Calculated properties

At the r2SCAN+rVV10 level, a film of hexagonal RhTe (101̄1) on orthorhombic Cs₂P₃ (001) (remark: this method failed a lab check: work of separation) shows a separation work of 0.39 J m⁻².

At the full matrix elements in PBEsol, on HSE06's bands level, beryllium telluride (BeTe) in F4̄3m (carriers: both) shows an electron mobility calculated with full electron–phonon matrix elements of 430 cm²/Vs and a full-matrix-element hole mobility of 570 cm²/Vs.

At the r2SCAN+rVV10 level, RbOsHBr6 in P1 shows a separation of the two highest valence bands in the VBM spin channel of 0.38 eV.

According to r2SCAN, NiZr₃ in Pnma has a nearest-neighbour Zr–Ni distance of 2.57 angstrom.

According to r2SCAN, PdPtZn in Cmmm has a plasma frequency of 6.33 eV, a root-mean-square Fermi velocity of 7.50 ×10⁵ m/s, a product of resistivity and mean free path of 9.89 ×10⁻¹⁶ Ω m², a lowest Drude plasma frequency of 6.04 eV, a maximum Drude plasma frequency of 6.51 eV and a resistivity–mean free path product along the best axis of 9.48 ×10⁻¹⁶ Ω m².

At the MACE-MPA-0 (machine-learned potential) level, AsBiSb₂Y₄ in Cmmm (ε_biax = -3.6% in the (001) plane, all other strains zero) (remark: without LO-TO splitting) shows a highest-frequency Γ mode without LO–TO splitting of 216 cm⁻¹.

According to optB88-vdW, Al₂C₂Hf₃V in P3m1 (remark: doubtful: the average over energy may be far from the value at the Fermi level itself, and can even change the other way) has a density of electronic states g(E) within roughly 0.2 eV on either side of the Fermi level of 0.472 states/eV per atom.

At the r2SCAN level, a (100)-oriented surface of L10 CoPt in P4/mmm shows a surface energy of 2.20 J m⁻².

According to r2SCAN, BeGeLi₂S₄ in I4̄ (temperature: 300) has a lattice thermal conductivity along the most conductive direction at 300 K (BTE, r2SCAN) of 17.02 W/(m K), an average lattice thermal conductivity κL at 300 K without isotope scattering (Boltzmann transport equation, r2SCAN) of 15.26 W/(m K), a four-phonon contribution to the total scattering rate of heat-carrying phonons at 300 K (BTE, r2SCAN) of 7.6 %, a mean free path above which phonons carry half of the heat at 300 K (Boltzmann transport, r²SCAN) of 93.6 nm, a BTE-calculated LTC along the a axis at 300 K using r2SCAN of 13.43 W/(m K) and a b-axis lattice thermal conductivity at 300 K from the Boltzmann transport equation with r2SCAN of 13.43 W/(m K).

At the r2SCAN level, Hf₄N₈Zr₃ in C2/m shows a G-modulus of 172 GPa, an elastic modulus of 418 GPa, a Poisson ratio of 0.21, a density ρ of 9.83 g cm⁻³, a bulk modulus (K) of 243 GPa and an elastic anisotropy (universal index) of 0.07.

At the r2SCAN level, GaSr₂ in C2/m shows a gallium electric field gradient (EFG) asymmetry parameter of 0.23.

At the r2SCAN+rVV10 level, a (101)-oriented surface of AsF₇Pb in P1̄ (outermost layer F, subsurface half a layer of F, half a layer of F, AsF, F and F) shows a mean in-plane tensile surface stress of 0.4 N/m.

At the r2SCAN+rVV10 level, AlBa₂ in C2/m shows a density ρ of 3.56 g cm⁻³.

At the HISS level, MgCd2Se3 in Cmc21 (+2% biaxial strain in the (001) plane) shows a lowest zone-centre optic mode frequency (negative when imaginary) of 43.73 cm⁻¹.

At the r2SCAN level, In₂Pt₇Sr₃ in R3̄m shows a plasma frequency of 3.28 eV, a root-mean-square Fermi velocity of 4.26 ×10⁵ m/s, a product of resistivity and mean free path of 20.5 ×10⁻¹⁶ Ω m², a lowest Drude plasma frequency of 2.92 eV, a maximum Drude plasma frequency of 3.90 eV and a resistivity–mean free path product along the best axis of 15.5 ×10⁻¹⁶ Ω m².

At the HSE06 level, potassium tin tribromide (KSnBr₃) in Pnma shows a calculated Eg of 1.85 eV.

According to r2SCAN, Ca₃O₈Ta₂ in I4₁/a has a Ca RMS displacement per axis at 298 K of 0.084 angstrom, a Ta RMS displacement per axis at 298 K of 0.060 angstrom and an O RMS displacement per axis at 298 K of 0.086 angstrom.

At the r2SCAN level, Ac₃N₆PaSr₂ in C2/m shows a r²SCAN bandgap excluding SOC of 0.84 eV.

At the r2SCAN+rVV10 level, Cl₄CsRb₃ in Pm3̄m shows an atomic volume of 37.0 Å³ per atom.

At the r2SCAN level, the (100) surface of K2Sn2O3 in I213 (ending in O over Sn4O2 and, on the other side, ending in K4O2 over O) (remark: The ionisation energy lies outside the usual range, so it may be wrong) shows an average surface energy of the two slab faces of 0.53 J m⁻², an energy separation of unfilled surface states below the conduction-band bottom of 1.25 eV and a mean tensile surface stress τ (in-plane average) of 0.0 N/m.

According to r2SCAN, Hf₂PdZr₂ in C2/m has a density of states at the Fermi energy of 0.91 per eV per atom.

At the r2SCAN level, a (022̄1)-oriented surface of CrFe₉Mn₆Ti₆Zr₂ in R3̄m shows a surface energy of 2.37 J m⁻².

According to r2SCAN, InLaZn₃ in I4mm has a bulk elastic modulus of 71 GPa.

According to r2SCAN+rVV10, BeHg₂Te₃ in Cmc2₁ (temperature: 300 K) has a wavenumber below which vibrational modes carry 50% of the heat current of 14 cm⁻¹ and a wavenumber below which vibrational modes carry 90% of the heat current of 60 cm⁻¹.